Simulation summary

| Crystal | Symmetry | Theory | Remark | Total spin moment [μB per formula unit] |
|---|---|---|---|---|
| CuSiO$_3$·H$_2$O | #148 | rev-vdW-DF2 | in its own antiferromagnetic order | 0.00 |